At the r²SCAN level, Y2RhPd3Ge4 (P-4m2) shows an average Bader charge of Y of 1.78 e, an average Bader charge of Rh of -0.67 e, an average Bader charge of Pd of -0.89 e and an average Bader charge of Ge of -0.06 e.

According to r2SCAN+rVV10, Bi2LuMgPt2 (P-4m2) has a D_calc of 12.03 g/cm^3, an energy relative to the most stable decomposition products of 23 meV atom⁻¹, an atomization energy per atom of 4.77 eV/atom and a N(E_F) of 0.32 per eV per atom.